{"compound": "OsGa2", "space_group": "I4/mmm", "method": "Boltzmann transport in two models of scattering (r2SCAN's bands fitted to HSE06's, with spin-orbit coupling)", "two-signed thermopower at 600 K [μV/K]": -187}